First-principles data

- monoclinic WMgO4, lithium atom occupying a magnesium lattice site: r2SCAN with HSE06 band edges (remark: further charges may be stable) number of unpaired spins in charge state 0 1, number of unpaired spins in charge state -1 0.00
- AlCeLi2H8 (#2): r2SCAN net magnetization 0.10 T